{"formula": "MgSeO3", "sg": "Pnma", "case": "Fe on Mg's site, in the growth that favours it most", "xc": "r²SCAN with HSE06 band edges", "formation energy with Fermi level at valence band top (charge -1) [eV]": 5.52, "formation energy with Fermi level at valence band top (charge -2) [eV]": 10.56}
{"formula": "Li2BaPa2O7", "sg": "No. 139", "xc": "r²SCAN shifted to the HSE06 gap", "refractive index at 589 nm (across c)": 1.94, "refractive index at 589 nm (along c)": 1.99}
{"formula": "Zr3N2", "sg": "No. 71", "case": "(100) facet, t_film = 9.8 Å", "xc": "HISS", "remark": "doubtful: it includes the strain energy of another functional's geometry", "surface energy [J/m²]": 2.77}
{"formula": "Sc6Ag5Ga", "sg": "No. 65", "xc": "DFT-r2SCAN", "field gradient Vzz (Ga) [×10²¹ V/m²]": -0.57, "field gradient's asymmetry (Ga)": 0.61, "quadrupole coupling size (Ga) [MHz]": 2.34, "highest NQR line (Ga) [MHz]": 1.24}
{"formula": "HfZr4Zn5", "sg": "No. 123", "xc": "DFT-PBEsol", "calculated band gap [eV]": 0.00}
{"formula": "Ca2TiGeO6", "sg": "No. 225", "xc": "PET-OMat-S (machine-learned potential)", "lowest optical phonon at the zone centre (negative if imaginary) [cm⁻¹]": -188.3}
{"formula": "Sr2ZnTe2F2", "sg": "No. 115", "case": "mobile electrons", "xc": "HSE06+SOC", "highest power factor over relaxation time (with a coefficient of at least 100 microvolt per K, 300 K) [×10¹⁰ W/(m K² s)]": 2.2}
{"formula": "In2Ga2PAs3", "sg": "No. 160", "case": "+3% (10-10) biaxial strain", "xc": "optPBE-vdW", "volume [Å³ per atom]": 27.3}
{"formula": "Cs2LiAlAs2", "sg": "Pmmn", "case": "(121) surface", "xc": "r²SCAN+rVV10", "remark": "perhaps lowered by a distortion", "surface energy [J/m²]": 0.33}
{"formula": "Pd2In3", "case": "thin (100)-oriented layer, film thickness ~11 Å", "xc": "DFT-PBEsol", "work function [eV]": 4.52}
{"formula": "trirutile cobalt antimonate", "case": "(001) facet, outermost layer half a layer of CoO2, subsurface SbO2", "xc": "r²SCAN+U", "moment within spheres of topmost atoms (Co) [μB]": 2.42}
{"formula": "RaSrPb2O6", "sg": "No. 26", "xc": "r²SCAN shifted to the HSE06 gap", "refractive index at long wavelengths": 2.53, "electronic permittivity": 6.38, "refractive index at 589 nm": 2.48, "birefringence at long wavelengths": 0.021, "birefringence at 589 nm": 0.104, "onset of direct absorption at 1 per μm [eV]": 1.27}